Within the study of adsorption in BEEF-vdW (on RPBE's structures), a ScBC(0001) slab (space group P6₃/mmc) is found to have a σ_BEEF-vdW(ΔE_ads(H)) of 0.10 eV, a σ(E_ads) of CO from the BEEF-vdW ensemble of 0.43 eV and a BEEF-vdW ensemble uncertainty in the adsorption energy difference between H and CO of 0.36 eV.